Simulation summary

Formula  Space group  Theory  Energy of formation [eV/atom]
NaPa3O8  I4/mmm  r2SCAN+rVV10  -3.75
Rb6Na2Nb2O9  P-1  LDA  -2.21
BiScO2S  P3m1  r2SCAN  -2.10
AuSnAs  C2  r2SCAN  -0.10